Q: What does r²SCAN give for Ti2Pd2Pt in Cmcm?
A: The mean imaginary part of the interband dielectric function from 800 to 2500 nm is 30.

Q: What does r²SCAN give for Sr2CuGeSi2 in Fmmm?
A: The mean imaginary part of the interband dielectric function from 800 to 2500 nm is 12.